DFT results

Formula, Symmetry, Functional, Result
PdAl2, "Fm-3m, No. 225", PET-MAD-S 1.6 (machine-learned potential), unit cell volume (Z = 4) 207.1 Å³
RbYF4, R-3m, PET-MAD-S 1.6+D3(BJ) (machine-learned potential), "unit-cell volume (hexagonal axes, 18 atoms) 301.3 Å³"
InBP2, "P3m1, No. 156", revPBE, unit-cell volume 74.86 Å³; number of atoms in the cell 4
MgZr2Zn, "P4mm, No. 99", r²SCAN, cell volume 81.92 Å³; number of formula units Z 1; volume per atom 20.48 Å³
Ag15Cd8ZnAlGe7Se32, "P1, No. 1", HSEsol, unit-cell volume (64 atoms) 1642 Å³
Au2SnSe3, Imm2, PBE, unit cell volume (12 atoms) 349.0 Å³; volume per atom 29.08 Å³
Cu5Co2Ni5, "C2/m, No. 12", r²SCAN, unit-cell volume (Z = 2) 262.9 Å³; volume per atom 10.95 Å³
Be8CoIrAl2, P-4m2, PBEsol, unit cell volume (Z = 2) 217.6 Å³; volume per atom 9.068 Å³